fcc Ca [Fm-3m] | vdW-DF-cx | unit cell volume (4 atoms) 159.5 Å³
tetragonal Y₃Zn [P4/mmm, No. 123] | MACE-MPA-0 (machine-learned potential) | unit cell volume (Z = 1) 111.2 Å³
SnReF8 [Cmmm] | r²SCAN | unit cell volume 255.6 Å³ | number of atoms in the cell 20
monoclinic ThHfO₄ [P2/c, No. 13] | r²SCAN | unit cell volume 163.0 Å³ | number of atoms in the cell 12
ScCu2InO4 [P-3m1] | PBEsol | unit cell volume (8 atoms) 104.6 Å³
tetragonal HfTi₂N₂O [I4mm, No. 107] | PET-OMat-S (machine-learned potential) | unit cell volume (12 atoms) 126.7 Å³
Be2(NH3)B2N2F4 [P3] | r2SCAN+rVV10 | unit cell volume (Z = 2) 291.2 Å³
tetragonal TiAg₂ [P4/nmm, No. 129] | OFR2 | unit cell volume (6 atoms) 100.7 Å³
CdHg2ZnTe4 [I-4] | PBEsol | unit cell volume 522.9 Å³ | number of formula units Z 2 | volume per atom 32.68 Å³
chalcopyrite CdSiSb₂ | PET-OMAD-S (machine-learned potential) | unit cell volume 476.0 Å³ | number of atoms in the cell 16 | volume per atom 29.75 Å³
Y2Sc3AlN6 [Cm] | r²SCAN | unit cell volume 294.7 Å³ | number of formula units Z 2
orthorhombic Mg₄CdTeSe₄ [Imm2, No. 44] | r2SCAN+rVV10 | unit cell volume 554.2 Å³ | number of atoms in the cell 20
tetragonal BeZnSn₂As₄ [I4̄2m, No. 121] | r²SCAN | unit cell volume 380.0 Å³ | number of formula units Z 2
orthorhombic CrMoRu₆ [Pmm2, No. 25] | PBE | unit cell volume (Z = 1) 110.3 Å³ | volume per atom 13.79 Å³
monoclinic tungsten sulfide selenide [Cm, No. 8] | r2SCAN+rVV10 | unit cell volume (Z = 4) 233.4 Å³ | volume per atom 19.45 Å³
antiperovskite Sr₃GeO [Pnma, No. 62] | r2SCAN+rVV10 | unit cell volume 509.2 Å³ | number of atoms in the cell 20
AsVSe4 [P-6m2] | PBE+D3(BJ) | unit cell volume (6 atoms) 125.2 Å³ | volume per atom 20.87 Å³
tetragonal Na₂MgPdH₆ [P4/mmm, No. 123] | r²SCAN | unit cell volume 102.1 Å³ | number of formula units Z 1 | volume per atom 10.21 Å³
K2NaInP2 [Ibam] | r²SCAN | unit cell volume (24 atoms) 656.9 Å³
orthorhombic Cs₂YbBrCl₃ [Cmcm, No. 63] | MACE-MPA-0 (machine-learned potential) | unit cell volume (28 atoms) 1065 Å³
antimonselite (antimony(III) selenide) | AM05 | unit cell volume 554.0 Å³ | number of formula units Z 4
orthorhombic CH₃Cl [Cmc2₁, No. 36] | PET-OMat-S+D3(BJ) (machine-learned potential) | unit cell volume 240.1 Å³ | number of formula units Z 4
hexagonal LaZnGe [P6₃/mmc, No. 194] | optB86b-vdW | unit cell volume 137.7 Å³ | number of formula units Z 2
tetragonal Be₂GeO₄ [I4̄2d, No. 122] | r²SCAN | unit cell volume (28 atoms) 242.5 Å³